Simulation summary

[r²SCAN+rVV10] triclinic C₂₆H₄₂Si₂ in P1̄, no. 2: m_e* at 22° from the (100) plane normal = 6.2 m₀, electron effective mass along a direction 25° from [11̄1̄] = 18 m₀, electron effective mass along a direction 21° from [011̄] = 34 m₀
[r²SCAN+rVV10] half-Heusler YPdSb: bulk modulus B = 99 GPa
[r²SCAN] tetragonal PbPdF₄ in I4/mcm, no. 140, at 300 K: 100 × F_cubic/F_harmonic at classical thermal displacements = 21, percentage contribution of four-phonon processes to the scattering of heat-carrying phonons = 14, tunnelling contribution as a percentage of thermal conductivity = 17
[r²SCAN] wulfenite (PbMoO4) in I41/a: avg. Bader charge (Pb) = 1.56 e, avg. Bader charge (Mo) = 2.73 e, avg. Bader charge (O) = -1.07 e
[HSE] SiOS in C2221: N_v*K* for holes (HSE06) = 1.2, smallest principal hole effective mass (HSE06) = 1.23 m₀, HSE06 hole effective mass along the heaviest direction = 8.26 m₀, min[E_VB1(k) − E_VB2(k)] for the top two valence bands near the VBM (HSE06) = 0.20 eV, assured N_v*K* for holes (HSE06) = 1.2, assured valence-band density of states effective mass at the HSE06 level = 2.54 m₀
[r²SCAN] Sc5Si3 in P63/mcm: plasma frequency = 1.8 eV, ⟨v_F²⟩^(1/2) = 0.20 ×10⁶ m/s, ω_log = 20 meV, α²F(ω)/ω-weighted RMS phonon energy = 26 meV, EPC constant λ × second moment of the phonon energy ⟨ω²⟩ = 190 meV², phonon energy at 50% of the integrated e-ph coupling strength λ = 22 meV
[r²SCAN+SOC] rhombohedral In₆MoO₁₂ in R3̄, no. 148, positive charge carriers (holes) (remark: The holes are so heavy that they may hop rather than move in bands, which the calculation assumes): (PF/τ)_max (300 K) = 10 ×10¹⁰ W/(m K² s), (PF/τ)_max (600 K) = 15 ×10¹⁰ W/(m K² s), (PF/τ)_max (900 K) = 17 ×10¹⁰ W/(m K² s)
[r²SCAN+SOC] monoclinic LaP₂ in Cc, no. 9, positive charge carriers (holes) (remark: The undoped crystal's own electrons and holes change the coefficient by 10 μV/K or more up to 10¹⁸ per cm³ at 600 K and up to 10¹⁹ at 900 K, and the second set's often at heavier doping and lower temperature too. Those values, of which some even have their sign reversed, hang on the gap, and on giving electrons and holes the same relaxation time. r2SCAN usually makes a gap too narrow. HSE06 gives these bands a gap of 1.02 eV): (PF/τ)_max (300 K) = 2.8 ×10¹⁰ W/(m K² s), (PF/τ)_max (600 K) = 5.2 ×10¹⁰ W/(m K² s), (PF/τ)_max (900 K) = 6.7 ×10¹⁰ W/(m K² s)
[r²SCAN] arsenopyrite-type RuSbTe in P2₁/c, no. 14, neutral missing Sb atom, Sb-rich: E_f = 3.4 eV
[HSE06+SOC] orthorhombic SrZn(CN₂)₂ in Cmcm, no. 63, positive charge carriers (holes): (PF/τ)_max (300 K) = 8.2 ×10¹⁰ W/(m K² s), (PF/τ)_max (600 K) = 22 ×10¹⁰ W/(m K² s), (PF/τ)_max (900 K) = 34 ×10¹⁰ W/(m K² s)
[MS0] orthorhombic Ga₂BP₃ in Cmc2₁, no. 36, +0.75% uniaxial strain along [010]: volume per atom = 17 A^3/atom
[r²SCAN with HSE06 band edges] hexagonal LiMg₂RuH₇ in P6₃/mmc, no. 194, Tb incorporated on the Li sublattice (remark: further charges may be stable): zero-phonon line energy E_ZPL for capture of a hole by the defect with charge +1 = 3.66 eV, reorganization energy for hole capture by the q = +1 defect = 0.49 eV, ⟨ħω⟩ (h⁺ capture, initial q = +1) = 103 meV, Huang–Rhys factor (lower bound) for hole capture in the +1 charge state = 4.7, crossing-point barrier for nonradiative multiphonon hole capture by the center in charge state +1 = 5.21 eV, vertical emission energy for radiative hole capture by the +1 state = 3.18 eV
[r²SCAN] triclinic Au₄SnSb in P1, no. 1: Re(ε) at 633 nm = -13, imaginary part of the relative permittivity at 633 nm = 22
[r²SCAN with HSE06 band edges] monoclinic Sr₂Hf₃O₈ in C2/m, no. 12, Cl incorporated on the O sublattice, site 4i at 0.4 0 0.54 (remark: further charges may be stable): (+1/0) charge transition level above the VBM = 5.14 eV, (+1/0) charge transition level below the CBM = 0.81 eV
[HSE] triclinic La₅Gd₃O₁₂ in P1, no. 1, (010) slab, top layer LaO₂, then La₂O₂, from the bulk band edges: surface EA = 0.1 eV
[r²SCAN+rVV10] orthorhombic PuCl₄ in Cmmm, no. 65: E above hull = 65 meV atom⁻¹, cohesive energy per atom = 3.88 eV per atom, ρ = 4.50 g/cm³, formation energy per atom including spin-orbit coupling = -2.109 eV per atom
[r²SCAN] Nb2V3Ni in R-3m: V NQCC (absolute value) = 3.72 MHz, highest V NQR frequency = 0.778 MHz, Ni-site V_zz = 0.38 ×10²¹ V/m², EFG asymmetry (Ni) = 0.00, Ni NQCC (absolute value) = 1.49 MHz, highest Ni NQR frequency = 0.746 MHz
[r²SCAN+rVV10 with HSE06 band edges] film of NaLuS₂(101̄4) on SrTiO₃(100): hole barrier from NaLuS₂ into SrTiO₃ = 1.84 eV, electron barrier from SrTiO₃ into NaLuS₂ = 1.75 eV
[r²SCAN and r²SCAN+rVV10] monoclinic Tl₄SiS₄ in Cc, no. 9 (remark: signs depend on the cell's orientation): Pockels tensor component r21 = -1.17 pm/V, Pockels tensor component r33 = 0.86 pm/V, Pockels tensor component r53 = 0.37 pm/V, Pockels tensor component r23 = -0.04 pm/V
[HISS] tetragonal SrZn₃Ga in I4mm, no. 107: density of states within about 0.4 eV of the Fermi energy = 0.360 states/eV per atom
[vdW-DF3-opt1] Cu7Ga in Fm-3m: volume per atom = 12 A^3/atom
[r²SCAN] cubic Ba₂ScVO₆ in Fm3̄m, no. 225: average on-site harmonic force constant for barium = 126 N/m, average on-site harmonic force constant for scandium = 208 N/m, average on-site harmonic force constant for vanadium = 319 N/m, average on-site harmonic force constant for oxygen = 155 N/m
[r²SCAN] kieserite-type MgSeO4·H2O in C2/c: shear modulus μ = 28.4 GPa, Young's modulus E = 71.8 GPa, Poisson's ratio ν = 0.27, ρ = 3.18 g/cm³, bulk modulus of elasticity = 47.5 GPa, universal elastic anisotropy index = 0.75
[r²SCAN+rVV10] tetragonal KLi₂I₃ in P4̄m2, no. 115: avg. Bader charge (K) = 0.84 e, avg. Bader charge (Li) = 0.89 e, avg. Bader charge (I) = -0.87 e
[rVV10] monoclinic C₄H₆As₁₀ in P2₁/c, no. 14, at 1 GPa: volume per atom = 17 A^3/atom
[r²SCAN+rVV10] WSe₂ monolayer/Zn(0001): work of separation without relaxation = 0.417 J m-2, interface distance d = 3.30 angstrom, work function Φ of the contact = 4.29 eV, VL shift on addition of the two-dimensional layer = -0.0303 eV
[r²SCAN+SOC] monoclinic Ta₂PdSe₆ in C2/m, no. 12 (remark: The undoped crystal's own electrons and holes change the coefficient by 10 μV/K or more up to 10²⁰ per cm³ at 300 K, up to 10²⁰ at 600 K and up to 10²¹ at 900 K, and the second set's often at heavier doping and lower temperature too. Those values, of which some even have their sign reversed, hang on the overlap, and on giving electrons and holes the same relaxation time. r2SCAN can close a real gap): 300 K conductivity-to-relaxation-time ratio (undoped) = 49 ×10¹⁸ per Ω m s, 600 K conductivity-to-relaxation-time ratio (undoped) = 50 ×10¹⁸ per Ω m s, 900 K conductivity-to-relaxation-time ratio (undoped) = 52 ×10¹⁸ per Ω m s
[LDA] VSn2PtS8 in Cm, sheet, 1 layer: largest local magnetic moment (spin contribution) = 1.001 μ_B
[r²SCAN] monoclinic Sc₄IrSb in P2₁/m, no. 11: mean atoms-in-molecules (AIM) basin volume for Sc = 13.8 Å3, mean atoms-in-molecules (AIM) basin volume for Ir = 34.2 Å3, mean atoms-in-molecules (AIM) basin volume for Sb = 38.9 Å3
[r²SCAN] tetragonal Ta₅CrMn₄ in P4/mmm, no. 123: magnitude of the Cr spin magnetic moment with spin-orbit coupling = 0.97 μ_B, net spin moment with SOC = 0.79 μB per formula unit
[r²SCAN] ZrTi3C2S2 in P3m1 (remark: metallic, and in good metals electrons carry most of the heat): electronic heat conductivity λ_e at room temperature by the Wiedemann–Franz–Lorenz law = 40 W/m-K, Pugh's ratio B/G = 1.35, speed of sound (longitudinal) = 8.46 km/s, S-wave velocity V_S = 5.17 km/s, average sound velocity = 5.71 km/s, Debye temperature θ_D = 718 K, minimum lattice contribution to the thermal conductivity = 1.9 W/m-K
[r²SCAN] cubic MgNbRuIn in F4̄3m, no. 216: shortest Mg–In distance = 2.80 angstrom, shortest Mg–Nb distance = 2.80 angstrom, shortest Nb–Ru distance = 2.80 angstrom